(H$_{3}$O)$_{2}$KAlF$_{6}$ (Pa-3) by DFT-r2SCAN => closest O–H contact distance 1.02 Å, closest H–F contact distance 1.43 Å, closest Al–F contact distance 1.81 Å, closest K–F contact distance 2.70 Å